Calculated properties

NH4SnBr3 in R3 was studied in hybrid DFT (HSE06), where its calculated smallest direct band-gap energy Eg,dir equals 2.32 eV, its calculated SOC-corrected band gap equals 1.89 eV and its calculated smallest direct gap including spin–orbit coupling (SOC) equals 2.05 eV.